Calculated properties

Q: What does r2SCAN+rVV10 give for OsPS (P21/c)?
A: The net moment per formula unit is 0.00 μB.

Task: estimate the MN15-L result for L12 CrPt3 (Pm-3m).
Answer: magnetic moment per formula unit 3.08 μB

Q: What does r2SCAN+rVV10 give for Ba2SrGe2Si2Se (Ima2)?
A: The net moment per formula unit is 0.00 μB.

Q: What does r2SCAN meta-GGA give for Pt4Si (P63/mmc)?
A: The magnetic moment is 0.00 μB per formula unit.

Q: What does r2SCAN+rVV10 give for Ag2ZnGeSe4 (I-42m)?
A: The magnetic moment is 0.00 μB/formula unit.

Q: What does r2SCAN meta-GGA give for Cs3Al3Ti4SiO16 (P-42m)?
A: The magnetic moment is 0.00 μB/formula unit.

Q: What does r2SCAN+U give for GdMo5O8 (P21/c)?
A: The total spin moment is 0.00 μB/formula unit.

Q: What does DFT-LDA give for CoNi (P-6m2)?
A: The net moment per formula unit is 2.21 μB.

Task: estimate the DFT (PBE) result for Mn3N2 (P63/mmc).
Answer: net magnetic moment 0.00 μB per formula unit

Q: What does r2SCAN meta-GGA give for LaPt6Ga4 (P-6m2)?
A: The magnetic moment is 0.00 μB per formula unit.

Q: What does rMS-RPBEl give for Co2PdPtNi5 (Cm) (remark: another spin order may be lower)?
A: The net moment per formula unit is 8.07 μB.

Task: estimate the r2SCAN meta-GGA result for Fe2GaAlB2 (Pmm2) (remark: the magnetic order is undecided).
Answer: magnetic moment per formula unit 2.63 μB